DFT-r2SCAN run on Co2VSn (Fm-3m) finished: computed width of the forbidden gap in the insulating spin sub-band = 1.09 eV
DFT-r2SCAN run on CaGa3(BO3)4 (R32) finished: computed width of the forbidden gap in the insulating spin sub-band = 5.82 eV